Computed values

According to optB88-vdW, Pt_Co in Zr2Co3Al (P6_3/mmc, hexagonal) (with 16.7% platinum) (remark: doubtful: the average over energy may be far from the value at the Fermi level itself, and can even change the other way) has a D(E) averaged from about 0.4 eV below to about 0.4 eV above EF of 0.957 states/eV per atom.

According to r2SCAN+rVV10 with HSE06 band edges, hexagonal LiPd(10-11) deposited on rhombohedral LiTaO3(11-20) (remark: this method failed a lab check: a barrier's change between two metals on one substrate) has an n-SBH of 1.00 eV and a p-SBH of 4.24 eV.